First-principles data

r2SCAN predicts that tetragonal Ta5GeSi2 in No. 140 has a free-carrier plasma frequency of 3.99 eV, an rms electron group velocity at EF of 5.21 ×10⁵ m/s, a ρλ of 16.9 ×10⁻¹⁶ Ω m², a lowest plasma frequency ωp of 3.92 eV, an ωp,max of 4.12 eV and a ρλ product along the best axis of 16.0 ×10⁻¹⁶ Ω m².
r2SCAN predicts that rhombohedral alite (Ca3SiO5) has a specific heat c at T = 300 K of 0.747 J g⁻¹ K⁻¹.
r2SCAN gives orthorhombic Y3Ir3Al in No. 63 a free-carrier plasma frequency of 2.90 eV, an rms electron group velocity at EF of 3.53 ×10⁵ m/s, a ρλ of 22.3 ×10⁻¹⁶ Ω m², a lowest plasma frequency ωp of 2.10 eV, an ωp,max of 3.86 eV and a ρλ product along the best axis of 13.7 ×10⁻¹⁶ Ω m².
r2SCAN+DMFT at 600 K with J = 0.3 eV and a fixed double counting, paramagnetic gives cubic Nb4Fe5Sb4 in No. 215 (j: 0.3, double counting: fixed, bands: r2scan, kelvin: 600) an Eg (DMFT, paramagnetic) of 0.0 eV, a DMFT long-time local moment along one axis in the paramagnetic state, maximum over sites of 1.40 μ_B and a largest DMFT instantaneous local moment m_inst along the spin quantisation axis of 1.87 μ_B.
r2SCAN gives the (20-1) surface plane of monoclinic Fe3Ge4 in No. 12 (Ge termination above Ge and Fe) a shift of the outer Ge atoms toward the vacuum, relative to the slab midplane of -0.41 Å.
r2SCAN predicts that orthorhombic Sc2ZrPt3 in No. 65 has an ε2^inter(0.5 eV) of 50, an ε2^inter(0.75 eV) of 19, an ε2^inter(1 eV) of 12, an ε2^inter(1.25 eV) of 13, an ε2^inter(1.5 eV) of 11 and an ε2^inter(2 eV) of 7.5.
r2SCAN gives rhombohedral Ca2Pt3Ge in No. 166 a free-carrier plasma frequency of 5.19 eV, an rms electron group velocity at EF of 6.49 ×10⁵ m/s, a ρλ of 12.9 ×10⁻¹⁶ Ω m², a lowest plasma frequency ωp of 4.23 eV, an ωp,max of 6.72 eV and a ρλ product along the best axis of 8.40 ×10⁻¹⁶ Ω m².
r2SCAN gives orthorhombic Y5RuAu2 in No. 55 a wavelength of the reflectance dip of 450 nm and a reflectivity at the bottom of the spectral dip of 43 %.
r2SCAN+U predicts that monoclinic Co2Te3O8 in No. 15 (at 600 K) has an intragranular κ_lat along the a axis (grain size 100 nm) of 1.5 W/m-K, a phonon thermal conductivity in the b direction inside one 100 nm grain of 1.2 W/m-K and a lattice thermal conductivity along the c axis within a single 100 nm grain of 1.6 W/m-K.
HSE06 gives the (101) surface plane of orthorhombic InSbS4 in No. 74 (a half-occupied layer of Sb termination above 3 S, from the bulk band edges) a surface ionization energy of 6.24 eV.
r2SCAN + spin-orbit coupling predicts that holes in the valence band of trigonal GaSiS3 in No. 162 has a S at carrier concentration 1e+18 cm⁻³ and T = 300 K of 681 uV/K, a S at carrier concentration 1e+19 cm⁻³ and T = 300 K of 482 uV/K, a S at carrier concentration 1e+20 cm⁻³ and T = 300 K of 284 uV/K and a S at carrier concentration 1e+21 cm⁻³ and T = 300 K of 89 uV/K.
r2SCAN + spin-orbit coupling predicts that orthorhombic AgBiZnO4 in No. 74 (remark: The undoped crystal's own electrons and holes change the coefficient by 10 μV/K or more up to 10²¹ per cm³ at 300 K, up to 10²¹ at 600 K and up to 10²¹ at 900 K, and the second set's often at heavier doping and lower temperature too. Those values, of which some even have their sign reversed, hang on the overlap, and on giving electrons and holes the same relaxation time. r2SCAN can close a real gap. HSE06 gives these bands a gap of 0.37 eV; The holes are so heavy that they may hop rather than move in bands, which the calculation assumes) has an undoped electrical conductivity over relaxation time at 300 K of 6.0 ×10¹⁸ per Ω m s, an undoped electrical conductivity over relaxation time at 600 K of 11 ×10¹⁸ per Ω m s and an undoped electrical conductivity over relaxation time at 900 K of 17 ×10¹⁸ per Ω m s.
r2SCAN predicts that the (01-13) surface of α-Ta2C in P-3m1 has a WF of 4.07 eV.
r2SCAN predicts that KPrF4 in Pnma (at 600 K) has an intragranular κ_lat along the a axis (grain size 100 nm) of 1.2 W/m-K, a phonon thermal conductivity in the b direction inside one 100 nm grain of 1.9 W/m-K and a lattice thermal conductivity along the c axis within a single 100 nm grain of 0.88 W/m-K.
r2SCAN gives orthorhombic YMgIr in No. 62 a magnetic moment of 0.00 μB per atom.
HSE06 gives monoclinic AgCoF4 in No. 14 a calculated Eg^dir of 1.92 eV.
r2SCAN predicts that monoclinic La2IrSn in No. 11 has an average interband contribution to Im(ε) in the 800–2500 nm range of 33.
r2SCAN predicts that cubic Zr3Cu2Zn in No. 227 has a calculated energy gap of 0.00 eV.
MACE-MPA-0 (machine-learned potential) predicts that Hf_Co[0] in tetragonal HfRh2Co in No. 123 (32-atom cell, from the pure elements) has a formation energy E_f of -1.10 eV.
r2SCAN gives rhombohedral Mn4Co3 in No. 148 (remark: metallic, and in good metals electrons carry most of the heat) a B/G ratio of 1.63, a longitudinal sound velocity of 6.24 km/s, a transverse wave speed cT of 3.62 km/s, an average sound velocity of 4.02 km/s, a T_Debye of 525 K and a minimum lattice thermal conductivity of 1.4 W/m-K.
r2SCAN predicts that MgZn7O8 in Cm (+0.8% biaxial strain in the (100) plane) has an effective mass of electrons of 0.22 m₀.
r2SCAN predicts that monoclinic ZrPt3Si2 in No. 12 has a dNN(Pt–Si) of 2.30 Å and a dNN(Zr–Pt) of 2.89 Å.
r2SCAN predicts that Sc4CSe2 in Cmmm has a ratio of absorption cross-section to particle volume for a small sphere suspended in water at wavelengths of 400 to 700 nm of 18 μm²/μm³ and a ratio of absorption cross-section to particle volume for a small sphere suspended in water at wavelengths of 700 to 1350 nm of 12 μm²/μm³.
r2SCAN gives tetragonal LaRuPdSi2 in No. 119 a La 5d partial density of states at the Fermi level per eV per La atom of 0.74, a La 4f partial density of states at the Fermi level per eV per La atom of 0.079, a Ru 4d partial density of states at the Fermi level per eV per Ru atom of 0.71, a Pd 4d partial density of states at the Fermi level per eV per Pd atom of 0.23 and a Si 3p partial density of states at the Fermi level per eV per Si atom of 0.27.
r2SCAN predicts that orthorhombic HoSnGe in No. 63 (remark: metallic, and in good metals electrons carry most of the heat) has a B/G ratio of 1.59, a longitudinal sound velocity of 3.99 km/s, a transverse wave speed cT of 2.33 km/s, an average sound velocity of 2.59 km/s, a T_Debye of 269 K and a minimum lattice thermal conductivity of 0.59 W/m-K.
r2SCAN gives tetragonal MnNi9Ga2 in No. 123 a free-carrier plasma frequency of 4.35 eV, an rms electron group velocity at EF of 3.77 ×10⁵ m/s, a ρλ of 11.4 ×10⁻¹⁶ Ω m², a lowest plasma frequency ωp of 4.05 eV, an ωp,max of 4.50 eV and a ρλ product along the best axis of 10.7 ×10⁻¹⁶ Ω m².
r2SCAN gives Ba2PdPtIn4 in Amm2 an electron–phonon coupling constant λ of 0.36, a percentage of the electron-phonon coupling constant λ from the three lowest branches of 28 %, a critical temperature for superconductivity of 0.00 K, an anisotropic superconducting transition temperature of 0.00 K, a phonon-enhanced Sommerfeld coefficient of 10 mJ/(K² mol of formula units) and an electronic density of states N(EF) for both spin directions of 0.40 per eV per atom.
r2SCAN gives monoclinic Ca3Au2Zn4 in No. 12 an unscreened Drude plasma energy of 5.65 eV, a lowest of the three principal unscreened plasma energies of 5.06 eV, an energy of the lowest plasmon mode of 3.99 eV, an extent of the optically clear region above the plasmon energy of 0.00 eV, a plasmonic quality factor −ε1/ε2 at 633 nm of 1.6 and a solar absorptance αs (opaque) of 25 %.
r2SCAN gives monoclinic La2RuGe in No. 11 a mean atoms-in-molecules (AIM) basin volume for La of 24.6 Å3, a mean atoms-in-molecules (AIM) basin volume for Ru of 26.3 Å3 and a mean atoms-in-molecules (AIM) basin volume for Ge of 26.8 Å3.
r2SCAN+rVV10 predicts that tetragonal Ti5Ni3 in No. 123 has a bulk modulus B0 of 157 GPa.
r2SCAN gives rhombohedral CaGdO2 in No. 166 a mean local plus induced spin moment per Gd atom of 7.24 μ_B.
SOGGA predicts that Ag substituting for Pt in PtAu2Cu4 in I4/mmm (1 in 4) has a D(E) averaged from about 0.4 eV below to about 0.4 eV above EF of 0.331 states/eV per atom.